Simulation summary

- monoclinic C18H12N2S2 (#5): r2SCAN+rVV10 b-axis hole effective mass 2.2 m_e, hole effective mass at 25° from the c* axis 3.3 m_e, hole effective mass along a direction 7° from [10−1] 7.0 m_e
- orthorhombic Sr2Cu5Zn5 (#47): r2SCAN Sr 4d partial density of states at the Fermi level per eV per Sr atom 0.81, Cu 3d partial density of states at the Fermi level per eV per Cu atom 0.090, Zn 3d partial density of states at the Fermi level per eV per Zn atom 0.008
- SrAl2Se2S2 (Cccm), at 300 K: r2SCAN+rVV10 median group velocity of heat-carrying phonons along the direction of lowest thermal conductivity 1.8 km/s, median phonon scattering time for heat-carrying modes in the direction of poorest heat conduction 13 ps
- orthorhombic RbY2CuS4 (#63): r2SCAN averaged LO-phonon energy E_LO 35 meV
- HfZrNb2Ga2 (P4/mmm): PBEsol+DMFT max. long-lived d moment (PM state) 0.133 Bohr magnetons, largest instantaneous d-shell magnetic moment 1.734 Bohr magnetons, quasiparticle mass renormalisation 1.056
- tetragonal LaPtGe (#109), (101)-oriented surface, terminated by half a plane of La, with Pt beneath: r2SCAN electron work function 3.4 eV
- hexagonal Mg3CuGa3Ge2 (#189): r2SCAN B_0 72 GPa
- cubic Fr2PaI6 (#225): HSE06 calculated E_g (direct) 3.21 eV
- rhombohedral Mn2Fe3W(PO4)6 (#146): r2SCAN+U average Bader volume of Mn 11.6 Å³, average Bader volume of Fe 7.5 Å³, average Bader volume of W 9.7 Å³, average Bader volume of P 2.8 Å³, average Bader volume of O 15.4 Å³
- Ni2GaAlS5 (P63mc): r2SCAN+rVV10 magnetization M 0.0 Bohr magnetons per atom
- cubic ScRhAgIn (#216): r2SCAN reflectance at 450 nm 47 %, reflectance at 550 nm 40 %, reflectance at 633 nm 43 %, reflectance at 650 nm 45 %
- tetragonal PtCu2Al2 (#122): r2SCAN+rVV10 magnetization M 0.0 Bohr magnetons per atom
- Y2Ti2GeSi (P4mm): r2SCAN magnetization M 0.0 Bohr magnetons per atom
- orthorhombic ZrO(CO3) (#62): r2SCAN+rVV10 volumetric mass density 3.53 g/cc, energy relative to competing phases 126 meV/atom, cohesive energy E_c 6.65 eV atom⁻¹
- tetragonal IrPtSn4 (#123): r2SCAN elastic stiffness C11 172 GPa, elastic stiffness C12 96.6 GPa, elastic stiffness C13 91.6 GPa, elastic stiffness C33 172 GPa, elastic stiffness C44 39.5 GPa, elastic stiffness C66 41.1 GPa
- tetragonal La5SnSb4 (#87): r2SCAN+rVV10 lightness in the CIE L*a*b* color space 64, redness (a*) 1, CIELAB b* -3, chroma C* 3
- monoclinic Ba6BiSe2I3 (#12): r2SCAN+rVV10 Bi-site V_zz 6.97 ×10²¹ V/m², (V_xx − V_yy)/V_zz at the Bi site 0.06, magnitude of C_Q(Bi) 71.2 MHz, highest-frequency Bi NQR line 11.9 MHz, Se-site V_zz 2.09 ×10²¹ V/m², (V_xx − V_yy)/V_zz at the Se site 0.06
- TiO2-doped SiO2 glass (21 mol% TiO2): r2SCAN (remark: a learned potential made the glass) total dielectric constant (electronic + ionic) 5.056
- hexagonal HfZrTi (#194): r2SCAN imaginary part of the interband dielectric function at 3 eV 18, imaginary part of the interband dielectric function at 5 eV 8.9
- triclinic C16H10AgClN4O6 (#2): r2SCAN+rVV10 bulk-to-shear modulus ratio 3.23, compressional wave velocity 3.79 km/s, shear wave velocity 1.77 km/s, mean sound velocity v_m 2.00 km/s, Debye temperature 268 K, minimum lattice thermal conductivity 0.83 W/(m·K)
- orthorhombic Mg2TaO4 (#71): r2SCAN magnetization M 0.0 Bohr magnetons per atom
- orthorhombic AgNbS3 (#63): HSE06 with spin–orbit coupling undoped electrical conductivity over relaxation time along the c axis at room temperature 0.0093 ×10¹⁸ per Ω m s, undoped electrical conductivity over relaxation time along the c axis at 600 K 0.38 ×10¹⁸ per Ω m s, undoped electrical conductivity over relaxation time along the c axis at 900 K 1.6 ×10¹⁸ per Ω m s
- monoclinic Nd4S3Br6 (#15), at 300 K: r2SCAN+rVV10 frequency below which phonons contribute 50% of κ_L 54 1/cm, frequency below which phonons contribute 90% of κ_L 229 1/cm
- tetragonal FeGa3 (#136): r2SCAN wavenumber of the most intense Raman band 189 1/cm, percent area of the most intense Raman band 41, Raman scattering efficiency of the most intense mode 40000 ×10⁻⁹ per cm per sr, Raman efficiency (total) 96000 ×10⁻⁹ per cm per sr, average high-frequency dielectric constant ε_∞ 22.20
- Li2UAt6 (P-31m): r2SCAN+rVV10 basal-plane hole effective mass 6.8 m_e, c-axis hole mass m_h,c 2.7 m_e
- orthorhombic Mo2COS (#63), (010)-oriented surface: r2SCAN surface energy per unit area 0.0 J/m²
- orthorhombic Ca3GaAlSn2 (#44), Sn-119 Moessbauer spectrometry: r2SCAN site-averaged isomer shift δ_IS (CaSnO3 or SnO2 reference) 1.83 mm/s
- orthorhombic Ba3SiS5 (#62), hole-type charge carriers: r2SCAN with spin–orbit coupling thermoelectric power at room temperature and a carrier density of 1e+18 cm⁻³ 696 uV/K, thermoelectric power at room temperature and a carrier density of 1e+19 cm⁻³ 498 uV/K, thermoelectric power at room temperature and a carrier density of 1e+20 cm⁻³ 307 uV/K, thermoelectric power at room temperature and a carrier density of 1e+21 cm⁻³ 130 uV/K
- Ag2CdSiTeS3 (Cm), (111) surface, ending in Ag over S, from the bulk band edges: HSE06 VBM depth below vacuum 5.8 eV
- hexagonal PrNi5 (#191): r2SCAN per-atom electron population of the occupied Pr(5d) states 2.5, praseodymium 5d band centre (filled states only, Fermi level at zero) -2.86 eV, per-atom electron population of the occupied Ni(3d) states 8.8, nickel 3d band centre (filled states only, Fermi level at zero) -1.91 eV
- orthorhombic FePd5Si3 (#38), double counting: fixed, bands: pbesol, kelvin: 600: PBEsol+DMFT at 600 K with a fixed double counting, paramagnetic energy gap from paramagnetic DMFT 0.0 eV, DMFT mass enhancement 3.07, coefficient of the T-linear electronic heat capacity per formula unit in DMFT 44.2 mJ/(mol K²), DMFT long-time local moment along one axis in the paramagnetic state, maximum over sites 1.41 Bohr magnetons, maximum instantaneous local moment along a single axis (DMFT) 2.04 Bohr magnetons
- HgZn3S3Te (R3m), -0.8% uniaxial strain along [1-100]: r2SCANh+SOC cell volume per atom 23 Å³/atom